ScAlB4 (Pbam) | r²SCAN | n(Sc 3d) per atom summed over filled states: 1.8 | barycentre of the filled part of the Sc 3d band referenced to the Fermi energy: -3.54 eV | n(Al 3p) per atom summed over filled states: 1.6 | barycentre of the filled part of the Al 3p band referenced to the Fermi energy: -7.43 eV | n(B 2p) per atom summed over filled states: 2.7 | barycentre of the filled part of the B 2p band referenced to the Fermi energy: -5.16 eV
Y2AlSn2 (Immm) | r²SCAN | n(Sn 5p) per atom summed over filled states: 2.9 | barycentre of the filled part of the Sn 5p band referenced to the Fermi energy: -2.64 eV
Ca3Al2Si2 (Immm) | r²SCAN | n(Al 3p) per atom summed over filled states: 2.6 | barycentre of the filled part of the Al 3p band referenced to the Fermi energy: -2.87 eV | n(Si 3p) per atom summed over filled states: 3.8 | barycentre of the filled part of the Si 3p band referenced to the Fermi energy: -2.25 eV
CoNi14As (Amm2) | r²SCAN | n(Co 3d) per atom summed over filled states: 7.8 | barycentre of the filled part of the Co 3d band referenced to the Fermi energy: -2.67 eV | n(Ni 3d) per atom summed over filled states: 8.8 | barycentre of the filled part of the Ni 3d band referenced to the Fermi energy: -2.34 eV | n(As 4s) per atom summed over filled states: 1.7 | barycentre of the filled part of the As 4s band referenced to the Fermi energy: -12.82 eV
Fe2CuGe2 (Pmma) | r²SCAN | n(Ge 4p) per atom summed over filled states: 3.0 | barycentre of the filled part of the Ge 4p band referenced to the Fermi energy: -3.89 eV
Sc2CoSn2 (I41/amd) | r²SCAN | n(Sn 5p) per atom summed over filled states: 3.1 | barycentre of the filled part of the Sn 5p band referenced to the Fermi energy: -3.32 eV
CH4LaNaO7P2 (P2_1/c) | r2SCAN+rVV10 | n(La 5d) per atom summed over filled states: 1.1 | occupied La 5d band centre relative to the VBM: -3.13 eV | n(La 4f) per atom summed over filled states: 0.2 | occupied La 4f band centre relative to the VBM: -2.02 eV | n(H 1s) per atom summed over filled states: 0.5 | occupied H 1s band centre relative to the VBM: -5.43 eV
BaGeSe2 (C2/c) | r2SCAN+rVV10 | n(Ba 5p) per atom summed over filled states: 6.0 | occupied Ba 5p band centre relative to the VBM: -12.71 eV | n(Ge 4s) per atom summed over filled states: 1.8 | occupied Ge 4s band centre relative to the VBM: -6.43 eV | n(Ge 4p) per atom summed over filled states: 2.0 | n(Se 4p) per atom summed over filled states: 4.9
TaNbTe4 (P1) | r2SCAN+rVV10 | n(Te 5p) per atom summed over filled states: 4.2 | barycentre of the filled part of the Te 5p band referenced to the Fermi energy: -3.12 eV
Ni2TeSe (Amm2) | r²SCAN | n(Ni 3d) per atom summed over filled states: 8.9 | barycentre of the filled part of the Ni 3d band referenced to the Fermi energy: -1.83 eV | n(Te 5s) per atom summed over filled states: 1.8 | barycentre of the filled part of the Te 5s band referenced to the Fermi energy: -12.09 eV | n(Te 5p) per atom summed over filled states: 4.2 | barycentre of the filled part of the Te 5p band referenced to the Fermi energy: -4.08 eV
HfTiSi2As2 (P4mm) | r²SCAN | n(Hf 5d) per atom summed over filled states: 3.2 | barycentre of the filled part of the Hf 5d band referenced to the Fermi energy: -2.70 eV | n(Ti 3d) per atom summed over filled states: 3.0 | barycentre of the filled part of the Ti 3d band referenced to the Fermi energy: -1.84 eV | n(Si 3p) per atom summed over filled states: 2.9 | n(As 4s) per atom summed over filled states: 1.6
YTiSbO6 (P312) | r²SCAN | n(Sb 5p) per atom summed over filled states: 1.0 | occupied Sb 5p band centre relative to the VBM: -4.22 eV | n(O 2p) per atom summed over filled states: 5.0 | occupied O 2p band centre relative to the VBM: -1.91 eV
Na4AgVCl8 (Cmmm) | r2SCAN+U+rVV10 | n(Ag 4d) per atom summed over filled states: 9.9 | occupied Ag 4d band centre relative to the VBM: -1.82 eV | n(V 3d) per atom summed over filled states: 3.4 | occupied V 3d band centre relative to the VBM: -2.17 eV | n(Cl 3p) per atom summed over filled states: 5.6 | occupied Cl 3p band centre relative to the VBM: -2.77 eV
Ca3CuAu3 (C2/m) | r²SCAN | n(Cu 3d) per atom summed over filled states: 9.9 | barycentre of the filled part of the Cu 3d band referenced to the Fermi energy: -2.65 eV | n(Au 5d) per atom summed over filled states: 9.8 | barycentre of the filled part of the Au 5d band referenced to the Fermi energy: -4.88 eV
C8H22I6N2 (P-1) | r2SCAN+rVV10 | n(C 2p) per atom summed over filled states: 3.1 | occupied C 2p band centre relative to the VBM: -4.56 eV | n(H 1s) per atom summed over filled states: 0.7 | occupied H 1s band centre relative to the VBM: -5.48 eV | n(N 2p) per atom summed over filled states: 3.8 | occupied N 2p band centre relative to the VBM: -8.49 eV
Hg2PBrCl (C2/m) | r2SCAN+rVV10 | n(Hg 5d) per atom summed over filled states: 9.9 | occupied Hg 5d band centre relative to the VBM: -6.36 eV | n(P 3p) per atom summed over filled states: 3.8 | occupied P 3p band centre relative to the VBM: -3.71 eV | n(Br 4p) per atom summed over filled states: 5.7 | occupied Br 4p band centre relative to the VBM: -1.78 eV